Computed values

Compound, Space group, Method, Result
KCaBN2, I-4m2, LDA, unit cell volume (Z = 2) 194.9 Å³
Sn2Mg3S4Se, #160, PBEsol, unit cell volume (hexagonal axes) 792.0 Å³; number of formula units Z 3; volume per atom 26.40 Å³
Ti3NiTe6, #148, r2SCAN, "unit cell volume (hexagonal axes, 30 atoms) 727.4 Å³"
Cs3AuSe, P4/nmm, r²SCAN+rVV10, unit cell volume 878.4 Å³; number of atoms in the cell 20; volume per atom 43.92 Å³
Na2Cu(SO4)2·2H2O, P21/c, r2SCAN, unit cell volume (Z = 2) 381.1 Å³
HfIr2Au, #123, r2SCAN, unit cell volume 63.96 Å³; number of atoms in the cell 4; volume per atom 15.99 Å³
Zr2OsAl3, #194, r2SCAN, unit cell volume (12 atoms) 205.0 Å³
Hf3Pt12Cu, #123, r2SCAN, unit cell volume 250.9 Å³; number of atoms in the cell 16
α-zirconium nitride iodide, -, r²SCAN+D4, unit cell volume (Z = 2) 147.8 Å³
Zn3Ag, Cmmm, PET-OMat-S (machine-learned potential), unit cell volume 125.8 Å³; number of atoms in the cell 8
MgPdAg2, #123, r2SCAN, unit cell volume 65.72 Å³; number of formula units Z 1
Pt5Pd, #123, HISS, unit cell volume (Z = 1) 89.86 Å³; volume per atom 14.98 Å³